r2SCAN run on ErPdGe (Imm2) finished: energy above hull (E_hull) = 0.0 meV atom⁻¹, electronic density of states at the Fermi level N(EF) = 0.35 per eV per atom, band value of the electronic specific heat coefficient = 2.46 mJ/(mol K²), ρ_calc = 10.14 g/cm3
r2SCAN run on BaMg4Ag2 (P42/mnm) finished: energy above hull (E_hull) = 0.0 meV atom⁻¹, E_coh per atom = 2.28 eV/atom, electronic density of states at the Fermi level N(EF) = 0.51 per eV per atom, band value of the electronic specific heat coefficient = 8.47 mJ/(mol K²), ρ_calc = 4.29 g/cm3
r2SCAN run on SrRhGa11 (C2/m) finished: energy above hull (E_hull) = 141 meV atom⁻¹, E_coh per atom = 3.15 eV/atom, electronic density of states at the Fermi level N(EF) = 0.33 per eV per atom, band value of the electronic specific heat coefficient = 10.1 mJ/(mol K²), ρ_calc = 6.61 g/cm3
r2SCAN run on CaAg6Ge2 (P4/mmm) finished: energy above hull (E_hull) = 34 meV atom⁻¹, E_coh per atom = 3.16 eV/atom, electronic density of states at the Fermi level N(EF) = 0.31 per eV per atom, band value of the electronic specific heat coefficient = 6.66 mJ/(mol K²), ρ_calc = 8.05 g/cm3
r2SCAN+rVV10 run on Ca3Mg2Sb4 (C2/m) finished: energy above hull (E_hull) = 50 meV atom⁻¹, E_coh per atom = 3.31 eV/atom, electronic density of states at the Fermi level N(EF) = 0.12 per eV per atom, band value of the electronic specific heat coefficient = 2.61 mJ/(mol K²), ρ_calc = 4.22 g/cm3, formation energy with SOC = -0.925 eV/atom
r2SCAN run on YPtSn3 (Cmmm) finished: energy above hull (E_hull) = 123 meV atom⁻¹, E_coh per atom = 4.50 eV/atom, electronic density of states at the Fermi level N(EF) = 0.26 per eV per atom, band value of the electronic specific heat coefficient = 3.10 mJ/(mol K²), ρ_calc = 8.56 g/cm3, formation energy with SOC = -0.574 eV/atom
r2SCAN run on La4Co2Pd (I-42d) finished: energy above hull (E_hull) = 117 meV atom⁻¹, E_coh per atom = 4.36 eV/atom, electronic density of states at the Fermi level N(EF) = 0.30 per eV per atom, band value of the electronic specific heat coefficient = 4.90 mJ/(mol K²), ρ_calc = 7.38 g/cm3
r2SCAN run on Au2ZrGa (Fm-3m) finished: energy above hull (E_hull) = 95 meV atom⁻¹, E_coh per atom = 4.31 eV/atom, electronic density of states at the Fermi level N(EF) = 0.30 per eV per atom, band value of the electronic specific heat coefficient = 2.80 mJ/(mol K²), ρ_calc = 12.71 g/cm3, formation energy with SOC = -0.484 eV/atom
r2SCAN run on Ni4Si (I4/m) finished: energy above hull (E_hull) = 57 meV atom⁻¹, E_coh per atom = 4.95 eV/atom, electronic density of states at the Fermi level N(EF) = 0.88 per eV per atom, band value of the electronic specific heat coefficient = 10.40 mJ/(mol K²), ρ_calc = 8.37 g/cm3
r2SCAN run on PrB4 (P4/mbm) finished: energy above hull (E_hull) = 0.0 meV atom⁻¹, electronic density of states at the Fermi level N(EF) = 0.09 per eV per atom, band value of the electronic specific heat coefficient = 1.05 mJ/(mol K²), ρ_calc = 5.57 g/cm3 [measured: density = 5.66 g/cm³ (X-ray lattice parameters)]
r2SCAN run on Sc3AgAl3Sn2 (P-62m) finished: energy above hull (E_hull) = 68 meV atom⁻¹, E_coh per atom = 4.05 eV/atom, electronic density of states at the Fermi level N(EF) = 0.46 per eV per atom, band value of the electronic specific heat coefficient = 9.72 mJ/(mol K²), ρ_calc = 5.15 g/cm3, formation energy with SOC = -0.469 eV/atom
r2SCAN run on Ti2CoPt (P4/mmm) finished: energy above hull (E_hull) = 81 meV atom⁻¹, E_coh per atom = 5.57 eV/atom, electronic density of states at the Fermi level N(EF) = 0.61 per eV per atom, band value of the electronic specific heat coefficient = 5.72 mJ/(mol K²), ρ_calc = 10.09 g/cm3, formation energy with SOC = -0.620 eV/atom
r2SCAN run on Ca5In4Ga (P4/mmm) finished: energy above hull (E_hull) = 19 meV atom⁻¹, E_coh per atom = 2.84 eV/atom, electronic density of states at the Fermi level N(EF) = 0.43 per eV per atom, band value of the electronic specific heat coefficient = 10.2 mJ/(mol K²), ρ_calc = 4.40 g/cm3
r2SCAN+rVV10 run on Sr2IrZn (R3m) finished: energy above hull (E_hull) = 0.0 meV atom⁻¹, E_coh per atom = 3.60 eV/atom, electronic density of states at the Fermi level N(EF) = 0.83 per eV per atom, band value of the electronic specific heat coefficient = 7.80 mJ/(mol K²), ρ_calc = 5.62 g/cm3, formation energy with SOC = -0.284 eV/atom
r2SCAN run on HfZr3N4 (Pm-3m) finished: energy above hull (E_hull) = 40 meV atom⁻¹, E_coh per atom = 7.24 eV/atom, electronic density of states at the Fermi level N(EF) = 0.32 per eV per atom, band value of the electronic specific heat coefficient = 6.08 mJ/(mol K²), ρ_calc = 8.84 g/cm3, formation energy with SOC = -1.919 eV/atom
r2SCAN run on Ti3InN (Cmcm) finished: energy above hull (E_hull) = 0.0 meV atom⁻¹, E_coh per atom = 5.25 eV/atom, electronic density of states at the Fermi level N(EF) = 0.66 per eV per atom, band value of the electronic specific heat coefficient = 7.85 mJ/(mol K²), ρ_calc = 6.03 g/cm3 [measured: Ti3InN (cubic, Pm-3m): density = 6.15 g/cm³ (X-ray density)]
r2SCAN run on Ag3Pd3RhO8 (P-1) finished: energy above hull (E_hull) = 87 meV atom⁻¹, E_coh per atom = 3.73 eV/atom, electronic density of states at the Fermi level N(EF) = 0.06 per eV per atom, band value of the electronic specific heat coefficient = 2.1 mJ/(mol K²), ρ_calc = 6.95 g/cm3
r2SCAN run on Ti2MoAl2 (C2/m) finished: energy above hull (E_hull) = 85 meV atom⁻¹, E_coh per atom = 4.76 eV/atom, electronic density of states at the Fermi level N(EF) = 0.66 per eV per atom, band value of the electronic specific heat coefficient = 7.75 mJ/(mol K²), ρ_calc = 5.14 g/cm3
r2SCAN run on BaAg7Zn5 (Imm2) finished: energy above hull (E_hull) = 39 meV atom⁻¹, E_coh per atom = 2.37 eV/atom, electronic density of states at the Fermi level N(EF) = 0.34 per eV per atom, band value of the electronic specific heat coefficient = 10.4 mJ/(mol K²), ρ_calc = 8.57 g/cm3
r2SCAN+rVV10 run on NaAgMnTe3 (P21/m) finished: energy above hull (E_hull) = 61 meV atom⁻¹, E_coh per atom = 3.01 eV/atom, electronic density of states at the Fermi level N(EF) = 0.32 per eV per atom, band value of the electronic specific heat coefficient = 4.56 mJ/(mol K²), ρ_calc = 6.03 g/cm3, formation energy with SOC = -0.463 eV/atom
r2SCAN run on NbPt2Cu (P4/mmm) finished: energy above hull (E_hull) = 98 meV atom⁻¹, E_coh per atom = 5.93 eV/atom, electronic density of states at the Fermi level N(EF) = 0.63 per eV per atom, band value of the electronic specific heat coefficient = 5.92 mJ/(mol K²), ρ_calc = 15.3 g/cm3, formation energy with SOC = -0.495 eV/atom
r2SCAN run on Ti3Co20B6 (Fm-3m) finished: energy above hull (E_hull) = 77 meV atom⁻¹, E_coh per atom = 5.29 eV/atom, electronic density of states at the Fermi level N(EF) = 0.58 per eV per atom, band value of the electronic specific heat coefficient = 39.4 mJ/(mol K²), ρ_calc = 8.05 g/cm3
r2SCAN run on Pd8CuSi2 (C2/m) finished: energy above hull (E_hull) = 43 meV atom⁻¹, E_coh per atom = 4.61 eV/atom, electronic density of states at the Fermi level N(EF) = 0.36 per eV per atom, band value of the electronic specific heat coefficient = 9.2 mJ/(mol K²), ρ_calc = 10.15 g/cm3
r2SCAN run on CuTiTaS4 (Imma) finished: energy above hull (E_hull) = 48 meV atom⁻¹, E_coh per atom = 5.23 eV/atom, electronic density of states at the Fermi level N(EF) = 0.45 per eV per atom, band value of the electronic specific heat coefficient = 7.42 mJ/(mol K²), ρ_calc = 5.56 g/cm3, formation energy with SOC = -1.173 eV/atom